Simulation summary

Cu₂HgSnTe₂S₂ (space group #5) by r2SCAN+rVV10 => S 3p PDOS at E_F (states/eV/S atom) 0.004
Zr₃Zn₅ (space group #63) by DFT (r2SCAN) => Zr 4d PDOS at E_F (states/eV/Zr atom) 1.25, Zn 3d PDOS at E_F (states/eV/Zn atom) 0.019
Ni4ZnN (space group C2/c) by DFT (r2SCAN) => Ni 3d PDOS at E_F (states/eV/Ni atom) 0.64, Zn 3d PDOS at E_F (states/eV/Zn atom) 0.012, N 2p PDOS at E_F (states/eV/N atom) 0.34
ScAg₂Zn (space group #119) by DFT (r2SCAN) => Sc 3d PDOS at E_F (states/eV/Sc atom) 1.07, Ag 4d PDOS at E_F (states/eV/Ag atom) 0.048, Zn 3d PDOS at E_F (states/eV/Zn atom) 0.008
La₂Ni₉Sb (space group #65) by DFT (r2SCAN) => La 5d PDOS at E_F (states/eV/La atom) 0.27, La 4f PDOS at E_F (states/eV/La atom) 0.037, Ni 3d PDOS at E_F (states/eV/Ni atom) 0.69, Sb 5s PDOS at E_F (states/eV/Sb atom) 0.037, Sb 5p PDOS at E_F (states/eV/Sb atom) 0.19
Fe₄Ni₃Pt₄ (space group #71) by DFT (r2SCAN) => Fe 3d PDOS at E_F (states/eV/Fe atom) 0.58, Ni 3d PDOS at E_F (states/eV/Ni atom) 0.86, Pt 5d PDOS at E_F (states/eV/Pt atom) 0.30
Sc6IrSn2 (space group P-62m) by DFT (r2SCAN) => Sc 3d PDOS at E_F (states/eV/Sc atom) 0.78, Ir 5d PDOS at E_F (states/eV/Ir atom) 0.23, Sn 5s PDOS at E_F (states/eV/Sn atom) 0.009, Sn 5p PDOS at E_F (states/eV/Sn atom) 0.28
GdIrGe₂ (space group #71) by DFT (r2SCAN) => Gd 5d PDOS at E_F (states/eV/Gd atom) 0.38, Gd 4f PDOS at E_F (states/eV/Gd atom) 0.034, Ir 5d PDOS at E_F (states/eV/Ir atom) 0.30, Ge 4s PDOS at E_F (states/eV/Ge atom) 0.022, Ge 4p PDOS at E_F (states/eV/Ge atom) 0.19
TiMnIrZn (space group #216) by DFT (r2SCAN) => Ti 3d PDOS at E_F (states/eV/Ti atom) 0.91, Mn 3d PDOS at E_F (states/eV/Mn atom) 0.74, Ir 5d PDOS at E_F (states/eV/Ir atom) 0.25, Zn 3d PDOS at E_F (states/eV/Zn atom) 0.012
WCo₂Rh (space group #63) by DFT (r2SCAN) => W 5d PDOS at E_F (states/eV/W atom) 0.35, Co 3d PDOS at E_F (states/eV/Co atom) 0.51, Rh 4d PDOS at E_F (states/eV/Rh atom) 0.34
Zr₃Pd (space group #223) by DFT (r2SCAN) => Zr 4d PDOS at E_F (states/eV/Zr atom) 1.39, Pd 4d PDOS at E_F (states/eV/Pd atom) 0.22
Zr₂AlAs (space group #38) by DFT (r2SCAN) => Zr 4d PDOS at E_F (states/eV/Zr atom) 0.45, Al 3p PDOS at E_F (states/eV/Al atom) 0.077, As 4s PDOS at E_F (states/eV/As atom) 0.006, As 4p PDOS at E_F (states/eV/As atom) 0.050
Sr₂Pd₃Ge₂ (space group #12) by DFT (r2SCAN) => Sr 4d PDOS at E_F (states/eV/Sr atom) 0.15, Pd 4d PDOS at E_F (states/eV/Pd atom) 0.14, Ge 4s PDOS at E_F (states/eV/Ge atom) 0.012, Ge 4p PDOS at E_F (states/eV/Ge atom) 0.32
Pd2V3TeS6 (space group P-62m) by DFT (r2SCAN) => Pd 4d PDOS at E_F (states/eV/Pd atom) 0.76, V 3d PDOS at E_F (states/eV/V atom) 0.86, Te 5s PDOS at E_F (states/eV/Te atom) 0.067, Te 5p PDOS at E_F (states/eV/Te atom) 0.70, S 3p PDOS at E_F (states/eV/S atom) 0.12
La₂Ni₃Ir (space group #166) by DFT (r2SCAN) => La 5d PDOS at E_F (states/eV/La atom) 0.48, La 4f PDOS at E_F (states/eV/La atom) 0.065, Ni 3d PDOS at E_F (states/eV/Ni atom) 0.58, Ir 5d PDOS at E_F (states/eV/Ir atom) 0.48
Y₃Ga₃AlGe₂ (space group #189) by DFT (r2SCAN) => Y 4d PDOS at E_F (states/eV/Y atom) 0.54, Ga 4s PDOS at E_F (states/eV/Ga atom) 0.091, Ga 4p PDOS at E_F (states/eV/Ga atom) 0.17, Al 3p PDOS at E_F (states/eV/Al atom) 0.16, Ge 4s PDOS at E_F (states/eV/Ge atom) 0.047, Ge 4p PDOS at E_F (states/eV/Ge atom) 0.12